Within r²SCAN+rVV10, C₁₂H₂₄Br₂CaN₆O₇ (space group C2, no. 5) is found to have a H–Br nearest-neighbor distance of 2.24 angstrom and a Ca–O nearest-neighbor distance of 2.32 angstrom.
Within rev-vdW-DF2, HfTiSnSe₂S₄ (space group Cm, no. 8) (remark: doubtful: the gap is so narrow that the bands may be inverted) is found to have an effective mass of electrons of 0.74 m₀.
Within r²SCAN, double perovskite Ba₂ScSbO₆ (300 K) is found to have a lattice heat conductivity of 9.1 W/mK, an isotopically pure lattice thermal conductivity of 9.1 W/mK, a lattice thermal conductivity at a grain size of 100 nm of 5.5 W/mK, a lattice thermal diffusivity of 3.8 mm²/s, a volumetric heat capacity at constant volume of 2.42 MJ/(m³ K) and a heat-capacity-weighted mean anharmonic linewidth relative to frequency (%) of 1.5.
Within SevenNet-l3i5 (machine-learned potential), silver mercury selenide (Ag₃HgSe₂) (space group R32, no. 155) (remark: doubtful: it relaxed to a cell whose proportions differ from the given one's by over 8%) is found to have a minimum optical phonon frequency ω_min at the Γ point (imaginary modes negative) of 30.01 1/cm.
calcium copper oxide (CaCu₂O₄) (space group I4₁/a, no. 88) was studied in r²SCAN+U+rVV10, where its shear modulus G equals 60 GPa and its elastic modulus equals 156 GPa.
Sulfur on the oxygen site (SO) in kappa-aluminium oxide (4a site at x = 0.02, y = 0.82, z = 0.13, growth conditions giving the lowest defect formation energy) was studied in r²SCAN with HSE06 band edges (remark: further charges may be stable), where its midgap formation energy equals 2.72 eV.
Within r²SCAN+U shifted to the HSE06 gap, calcium manganese tungsten oxide (Ca₃Mn₂WO₉) (space group P2₁/c, no. 14) is found to have a RI (long-wavelength limit) of 2.45, a high-frequency dielectric constant ε_∞ of 5.98, a refractive index at 589 nm of 2.73, a zero-frequency electronic birefringence Δn(0) of 0.067, a double refraction for 589 nm light of 0.798 and an E_onset (direct absorption, α = 1/μm) of 1.75 eV.
As measured, Cu0.75Ni0.25 (alloy, Fm-3m) has a band gap of 0 eV (metallic, no gap). Within PBEsol+DMFT at 600 K with a fixed double counting, paramagnetic, NiCu₃ intermetallic (space group R3̄m, no. 166) is found to have a DMFT-calculated electronic gap of the paramagnet of 0.0 eV, a DMFT mass enhancement 1/Z of 1.67, a Sommerfeld constant per formula unit calculated within DMFT of 10.2 mJ/(mol K²), a maximum DMFT instantaneous local moment √⟨m_z²⟩ of 1.02 Bohr magnetons and a largest long-lived local moment along one axis in paramagnetic DMFT of 0.25 Bohr magnetons.
Within r²SCAN, ordered Mg₀.₅Zn₀.₅SiO₃ (space group C2/c, no. 15) (600 K) is found to have a lattice thermal conductivity along the a axis of 2.8 W/mK, a lattice thermal conductivity κ_l in the b direction of 2.8 W/mK and a κ_L along c of 5.3 W/mK.
Within r²SCAN, TiPtAl intermetallic (space group P6₃/mmc, no. 194) is found to have a principal component of the electric field gradient at the titanium site of -4.04 ×10²¹ V/m², a η of the EFG at Ti of 0.00, a Ti quadrupolar coupling constant C_Q (absolute value) of 24.1 MHz, a highest NQR transition frequency for Ti of 5.17 MHz, a principal component of the electric field gradient at the aluminum site of 3.06 ×10²¹ V/m² and a η of the EFG at Al of 0.00.
Within r²SCAN+rVV10, the Pt₂Si (101)/Sb₂Te₃ (0001) interface is found to have a minimum atom–atom distance between film and substrate of 2.62 angstrom and an interfacial dipole of 0.62 eV.
Within HSE06 with spin–orbit coupling, cadmium gallium tin arsenide (CdGa₂SnAs₄) (space group I4̄2m, no. 121) is found to have an undoped electrical conductivity over relaxation time at room temperature of 9.2e-06 ×10¹⁸ per Ω m s, an undoped electrical conductivity over relaxation time at 600 K of 0.0085 ×10¹⁸ per Ω m s and an undoped electrical conductivity over relaxation time at 900 K of 0.11 ×10¹⁸ per Ω m s.
Sc on Zr's site next to Y on Zr's site in monoclinic ZrO2 (space group P21/c) was studied in HSE, where its E_b for Fermi energy at mid-gap (positive means attraction) equals -0.14 eV and its E_b for Fermi energy at the conduction band edge (positive means attraction) equals -0.14 eV.
The (11-2) surface of Y2MgPdO6 (space group P21/c) was studied in r²SCAN, where its surface ionization potential equals 6.2 eV.
MgGeP₂ (magnesium germanium phosphide) (space group P4̄m2, no. 115) was studied in r²SCAN, where its rms vibrational amplitude of magnesium along a single axis at T = 0 K equals 0.059 angstrom, its rms vibrational amplitude of germanium along a single axis at T = 0 K equals 0.042 angstrom and its rms vibrational amplitude of phosphorus along a single axis at T = 0 K equals 0.051 angstrom.
a TaN contact on CdS (0001) was studied in r²SCAN with HSE06 band edges (remark: this method failed a lab check: a barrier's change between two contacts on one III–V crystal; this method failed a lab check: a barrier's change between two nitrides or other such compounds on Si or Ge), where its E_c − E_F at the interface equals 0.0861 eV and its E_F − E_v at the interface equals 2.08 eV.
Within PET-OMAD-S (machine-learned potential), Ta₂NbAsSb₂ (space group Amm2, no. 38) is found to have an enthalpy of formation of -0.3 eV per atom.
LaSe₂ (lanthanum diselenide) (space group Pma2, no. 28) was studied in r²SCAN+rVV10 shifted to the HSE06 gap, where its refractive index for 589 nm light polarised parallel to the a-axis equals 3.86, its n_b(589 nm) equals 3.64 and its index of refraction for c-polarized light (589 nm) equals 3.08.
lead tin telluride (Pb₃SnTe₄) (space group Pmn2₁, no. 31) was studied in r²SCAN shifted to the HSE06 gap with spin–orbit coupling, where its refractive index for 589 nm light polarised parallel to the a-axis equals 3.52, its n_b(589 nm) equals 3.84 and its index of refraction for c-polarized light (589 nm) equals 4.19.
Sr₃TeO₆ (strontium orthotellurate) (space group P2₁/c, no. 14) was studied in r²SCAN, where its principal component of the electric field gradient at the tellurium site equals -1.05 ×10²¹ V/m² and its η of the EFG at Te equals 0.89.
Hole transport in TmNbO₄ (thulium niobate) (space group C2/c, no. 15) was studied in r²SCAN with spin–orbit coupling, where its largest ratio of power factor to scattering time at room temperature equals 10 ×10¹⁰ W/(m K² s), its largest ratio of power factor to scattering time at 600 K equals 25 ×10¹⁰ W/(m K² s) and its largest ratio of power factor to scattering time at 900 K equals 33 ×10¹⁰ W/(m K² s).
As measured, GeSe (orthorhombic, Pnma) has a density of 5.6 g/cm³ (298 K). GeSe (germanium monoselenide) (space group Pnma, no. 62) (non-spin-polarized) was studied in optB86b-vdW, where its density equals 5.23 g/cm3.
KBa₂BiFe₄O₁₀ (space group P6₃mc, no. 186) was studied in r²SCAN, where its density equals 5.25 g/cm3, its decomposition energy ΔE_d (compound minus competing phases) equals 52 meV/atom and its cohesive energy of the solid equals 4.99 eV per atom.
A lanthanum-on-zinc antisite (LaZn) in lanthanum magnesium zinc telluride (La₂MgZnTe₅) (space group Cmc2₁, no. 36) was studied in r²SCAN+rVV10 with HSE06 band edges (remark: further charges may be stable), where its E(+1/0) - E_VBM equals 1.34 eV and its E_CBM - E(+1/0) equals 0.04 eV.
Within r²SCAN, molybdenum chromium germanide (Mo₃Cr₃Ge₂) (space group Pmm2, no. 25) is found to have a Curie–Weiss θ of -1670 K.
Co₈Al₇W intermetallic (space group Cmmm, no. 65) (middle one of the dopant pairs) was studied in PBEsol+DMFT, where its long-time d-shell moment in the paramagnet (maximum over sites) equals 0.342 Bohr magnetons and its max. d-shell μ_inst equals 1.394 Bohr magnetons.
Within r²SCAN, NH₄AlBP₂O₈(OH) (space group P2₁/c, no. 14) is found to have a principal component of the electric field gradient at the nitrogen site of -0.92 ×10²¹ V/m², a η of the EFG at N of 0.48, a N quadrupolar coupling constant C_Q (absolute value) of 0.454 MHz, a highest NQR transition frequency for N of 0.395 MHz, a principal component of the electric field gradient at the aluminum site of -0.68 ×10²¹ V/m² and a η of the EFG at Al of 0.34.
vesignieite (BaCu₃V₂O₈(OH)₂) (space group C2/m, no. 12) was studied in r²SCAN (remark: has imaginary modes; without LO-TO splitting), where its highest Γ-point phonon frequency equals 2732 1/cm.
Within r²SCAN, Mg₄NF₅ (space group C2/m, no. 12) (300 K) is found to have a median phonon MFP for thermal transport of 2.8 nm, a median heat-carrier speed of 2.9 km s⁻¹ and a median lifetime of heat-carrying phonons of 0.90 ps.
Y₄TiRh₅ intermetallic (space group P4/mmm, no. 123) was studied in r²SCAN, where its ρλ figure of merit along the worst transport axis equals 17.4 ×10⁻¹⁶ Ω m².
Within GGA-PBEsol, ordered Mg₀.₂₅Zn₀.₇₅S₀.₂₅Se₀.₇₅ (space group P3m1, no. 156) is found to have a static dielectric constant ε_0 of 9.
Ca₂Nb₂O₇ (calcium pyroniobate) (space group C2/m, no. 12) (300 K) was studied in r²SCAN, where its median phonon MFP for thermal transport equals 31 nm, its median heat-carrier speed equals 3.1 km s⁻¹ and its median lifetime of heat-carrying phonons equals 9.2 ps.